DFT results

crystal & space group & system & theory & redness a* & yellowness b* & chroma C* & share of sunlight that a flat surface absorbs [%] & transmittance of daylight through a film 10 nm thick [%] & width of the hyperbolic range of photon energy [eV] \\
\hline
ScHfN$_2$ & R$\bar{3}$m & wavelength: 633, thickness: 10 & r2SCAN meta-GGA & -7 & 99 & 99 & 24 & 90 & 0.00 \\